Simulation summary

AlInRh2Fe2Ti2 (space group P-4m2)
functional: r2SCAN meta-GGA
average on-site plus induced spin moment μ_s per Fe: 2.03 μB

C1b SnPtMn
functional: r2SCAN meta-GGA
dν/dP of the highest-wavenumber mode: 3.3 cm-1/GPa
Grüneisen parameter of the highest-frequency mode: 2.10
minimum Grüneisen coefficient of vibrational modes with wavenumbers of at least 50 cm-1: 2.1
bulk modulus: 114 GPa